First-principles data

crystal  space group  method  remark  magnetic moment [μB per formula unit]
orthorhombic V3MoO8  Immm  WC  another spin order may be lower  4.11